Computed values

## triclinic RbH₂I₃O₉ [P1]
r2SCAN meta-GGA results
C24: 0.1 GPa
C25: 3.1 GPa
C26: 4.4 GPa
C34: -2.4 GPa
C35: 4.1 GPa
C36: 1.3 GPa

## hexagonal Sc₄SiN₃ [P6₃/mmc]
r2SCAN meta-GGA results
C11: 330 GPa
C12: 82.3 GPa
C13: 80.4 GPa
C33: 337 GPa
C44: 125 GPa

## monoclinic La-Ni-Pt compound La₄NiPt [P2₁/m]
r2SCAN meta-GGA results
C44: 18.0 GPa
C55: 21.3 GPa
C66: 5.3 GPa
C15: -8.8 GPa
C25: -0.7 GPa
C35: -3.7 GPa

## monoclinic Ca₂AlMoO₆ (calcium aluminum molybdenum oxide) [P2₁/c]
r²SCAN+U results
C44: 119 GPa
C55: 95.4 GPa
C66: 102 GPa
C15: 14.5 GPa
C25: 0.4 GPa
C35: -3.1 GPa

## rhombohedral TiTe₂ (titanium telluride) [R-3m]
r²SCAN+rVV10 results
C11: 76.1 GPa
C12: 19.8 GPa
C13: 11.2 GPa
C33: 35.0 GPa
C44: 6.4 GPa
C14: -0.3 GPa

## orthorhombic La₂GeB₂O₈ [Pbcn]
r2SCAN meta-GGA results
C44: 65.9 GPa
C55: 60.7 GPa
C66: 69.4 GPa

## Y3Zn4Al2 [C2/m]
r2SCAN meta-GGA results
C44: 63.7 GPa
C55: 39.8 GPa
C66: 60.5 GPa
C15: -15.7 GPa
C25: 5.8 GPa
C35: -18.0 GPa

## monoclinic Y-Ru compound Y₅Ru₂ [C2/c]
r2SCAN meta-GGA results
C44: 37.0 GPa
C55: 34.8 GPa
C66: 19.6 GPa
C15: 0.9 GPa
C25: -4.8 GPa
C35: -0.7 GPa

## monoclinic Li₂PbMg₃O₆ (lithium lead magnesium oxide) [C2/m]
r2SCAN meta-GGA results
C44: 80.6 GPa
C55: 83.3 GPa
C66: 95.1 GPa
C15: 22.0 GPa
C25: -15.0 GPa
C35: 7.4 GPa

## C10H10N4 [P-1]
r²SCAN+rVV10 results
C24: -3.7 GPa
C25: 1.0 GPa
C26: -3.8 GPa
C34: -6.3 GPa
C35: 4.5 GPa
C36: -5.8 GPa

## monoclinic W₂O₃(PO₄)₂ [P2₁/m]
r2SCAN meta-GGA results
C44: 38.5 GPa
C55: 44.0 GPa
C66: 36.9 GPa
C15: 14.0 GPa
C25: 16.9 GPa
C35: 25.6 GPa

## Ba2Mn3Bi2O2 [I4/mmm]
r2SCAN meta-GGA results
C11: 97.7 GPa
C12: 47.3 GPa
C13: 32.1 GPa
C33: 68.2 GPa
C44: 36.9 GPa
C66: 47.7 GPa

## monoclinic CuSb(PO₄)₂ [P2₁/m]
r2SCAN meta-GGA results
C44: 35.7 GPa
C55: 33.1 GPa
C66: 22.6 GPa
C15: -0.6 GPa
C25: 14.6 GPa
C35: 15.2 GPa

## monoclinic Fe(NH₃)₂PO₄ [P2₁/c]
r²SCAN+U results
C11: 191 GPa
C12: 24.6 GPa
C13: 35.0 GPa
C22: 71.1 GPa
C23: 47.9 GPa
C33: 67.7 GPa

## triclinic C₁₄H₁₄ClN [P-1]
r²SCAN+rVV10 results
C24: 1.3 GPa
C25: -0.2 GPa
C26: -3.0 GPa
C34: -2.8 GPa
C35: 4.2 GPa
C36: -1.3 GPa

## tetragonal Sr-Pt-Zn-Sn compound Sr₂Pt₄Zn₃Sn [P-4m2]
r2SCAN meta-GGA results
C11: 132 GPa
C12: 65.0 GPa
C13: 91.5 GPa
C33: 149 GPa
C44: 32.3 GPa
C66: 22.5 GPa